First-principles data

rhombohedral K$_3$CuS$_2$ [R$\bar{3}$c] was studied in r2SCAN+rVV10, where its F$_{vib}$(50 K) equals 26 meV atom⁻¹, its F$_{vib}$(100 K) equals 21 meV atom⁻¹, its F$_{vib}$(200 K) equals -3 meV atom⁻¹, its F$_{vib}$(298 K) equals -37 meV atom⁻¹, its F$_{vib}$(600 K) equals -187 meV atom⁻¹ and its F$_{vib}$(1000 K) equals -444 meV atom⁻¹.
Within r²SCAN, monoclinic CuMg$_5$O$_6$ [C2/m] is found to have a formation enthalpy of -2.56 eV/atom.
Experimentally, CaSb4O4(SO4)2(OH)2·2H2O (C2/c) has a density of 4.06 g/cm³ (peretaite, from X-ray cell). Within r2SCAN+rVV10, peretaite (CaSb$_4$O$_4$(SO$_4$)$_2$(OH)$_2$·2H$_2$O) is found to have an E_above_hull of 0.0 meV atom⁻¹, an atomization energy per atom of 4.29 eV/atom, a crystal density of 4.14 g/cm³ and a ΔH$_f$ (incl. SOC) of -1.555 eV/atom.
YBO3 [Cmcm] (at 600 K) was studied in r²SCAN, where its κ$_L$ equals 4.1 W/mK, its lattice thermal conductivity without isotope scattering equals 4.1 W/mK, its lattice thermal conductivity including grain-boundary scattering (100 nm grains) equals 3.2 W/mK, its phononic thermal diffusivity equals 1.3 mm²/s, its volumetric heat capacity at constant volume equals 3.26 MJ/(m³ K) and its heat-capacity-weighted anharmonic linewidth (% of frequency) equals 3.5.
Within r2SCAN+rVV10, the (011) surface of orthorhombic Rb$_2$AgNbS$_4$ [Fddd] is found to have a surface energy γ of 0.23 J/m².
KDyMo2O8 [Pbcn] was studied in r²SCAN, where its modulus of rigidity equals 18.5 GPa, its Young's modulus E equals 47.4 GPa, its Poisson ratio equals 0.28, its crystal density equals 4.67 g/cm³, its bulk modulus of elasticity equals 31.1 GPa and its universal anisotropy index A^U equals 1.4.
Within r²SCAN, monoclinic calcium thiosilicate [P2$_1$] is found to have an elastic stiffness constant C$_{44}$ of 21.0 GPa, an elastic stiffness constant C$_{55}$ of 27.5 GPa, an elastic stiffness constant C$_{66}$ of 22.0 GPa, an elastic stiffness constant C$_{15}$ of -8.4 GPa, an elastic stiffness constant C$_{25}$ of 1.6 GPa and an elastic stiffness constant C$_{35}$ of -0.6 GPa.
monoclinic Nb$_9$FeRu$_2$ [C2/m] was studied in GGA-PBEsol, where its volume per atom equals 16.1 Å³/atom.